{"formula": "rock-salt TiN", "sg": "Fm-3m", "case": "dilute Be solute", "xc": "DFT (r2SCAN)", "heat of solution of Be on Ti's site [eV]": -0.10, "heat of solution of Be on Ti's site at saturation [eV]": 1.25, "change of volume by one atom of Be on Ti's site [Å³]": -4.4, "binding energy of Be on Ti's site with a vacancy [eV]": 0.28}